DFT results

formula, space group, theory, worst-axis resistivity scaling figure of merit ρ0 × λ [×10⁻¹⁶ Ω m²]
Ca3Pt2Ga9, Immm, r²SCAN, 38.5